Calculated properties

Within DFT (LDA), Er2NiSn6 (Cmmm) is found to have a unit cell volume (18 atoms) of 401.2 Å³.
Within PBE+D3(BJ), LiAlGe (I41md) is found to have a unit cell volume of 240.9 Å³ and a number of atoms in the cell of 12.
Within DFT-r2SCAN, AlInHg2I4 (P1, No. 1) is found to have a unit cell volume of 323.3 Å³ and a number of formula units Z of 1.
Ca15Ge8SiO32 (P1, No. 1) was studied in DFT-r2SCAN, where its volume of the unit cell equals 805.3 Å³, its number of formula units Z equals 1 and its volume per atom equals 14.38 Å³.
AlFeSi (P4mm, No. 99) was studied in DFT-r2SCAN, where its unit cell volume (3 atoms) equals 40.83 Å³.
Within r2SCAN0, SnHf5Sr24O36 (P-3, No. 147) is found to have a cell volume of 1018 Å³ and a number of atoms in the cell of 66.
Pb8Se3Te2S3 (P2/m, No. 10) was studied in DFT-PBEsol, where its unit-cell volume equals 460.1 Å³ and its number of formula units Z equals 1.
Within DFT-r2SCAN, ScKTe2 (P63/mmc, No. 194) is found to have a cell volume (Z = 2) of 261.8 Å³.
GaIn2 (P-62m, No. 189) was studied in DFT-PBE, where its unit cell volume equals 223.1 Å³ and its number of atoms in the cell equals 9.
Within GFN1-xTB (tight binding), zincblende SiGe is found to have a cell volume V (8 atoms) of 185.0 Å³ and a volume per atom of 23.13 Å³.
Cu2CdO4 (I41/a) was studied in vdW-DF-cx, where its volume of the unit cell (28 atoms) equals 301.6 Å³.
Ag2Cu3 (P4/mmm) was studied in DFT-r2SCAN, where its volume of the unit cell (10 atoms) equals 138.1 Å³.
Within DFT-r2SCAN, Al10Ru2Y (Cmcm, No. 63) is found to have a cell volume V (52 atoms) of 836.2 Å³ and a volume per atom of 16.08 Å³.
HfGeSi2O8 (P3m1) was studied in DFT-r2SCAN, where its cell volume equals 248.3 Å³ and its number of formula units Z equals 1.
Cd2SeTe (P-4m2, No. 115) was studied in DFT-PBEsol, where its cell volume equals 124.9 Å³, its number of atoms in the cell equals 4 and its volume per atom equals 31.21 Å³.
Within DFT-PBEsol, anti-rutile dititanium nitride is found to have a unit cell volume of 72.18 Å³, a number of formula units Z of 2 and a volume per atom of 12.03 Å³.
W2Nb3Ge3 (C2/m, No. 12) was studied in DFT-r2SCAN, where its unit cell volume (32 atoms) equals 511.4 Å³ and its volume per atom equals 15.98 Å³.
Within DFT-HSE06, Hg2Zn3Se2STe2 (Cm) is found to have a unit cell volume of 539.9 Å³ and a number of formula units Z of 2.
PdMg3 (P63/mmc, No. 194) was studied in DFT-PBE, where its cell volume V equals 158.5 Å³, its number of atoms in the cell equals 8 and its volume per atom equals 19.81 Å³.
Within DFT-r2SCAN, ZnAl2S4 (R-3m) is found to have a conventional cell volume (hexagonal axes, Z = 3) of 432.4 Å³ and a volume per atom of 20.59 Å³.
KPb12MoS14 (R-3) was studied in DFT-r2SCAN, where its volume of the conventional unit cell (hexagonal axes, Z = 3) equals 2214 Å³.
CrAm6Si2S14 (P3) was studied in DFT-r2SCAN, where its unit cell volume equals 503.0 Å³ and its number of atoms in the cell equals 23.
magnesium scandium sulfide thiospinel was studied in DFT-r2SCAN, where its unit-cell volume equals 1212 Å³ and its number of atoms in the cell equals 56.
Within r2SCAN+D3(BJ), AlTl4Ir4B (C2/m, No. 12) is found to have a unit cell volume of 350.8 Å³ and a number of formula units Z of 2.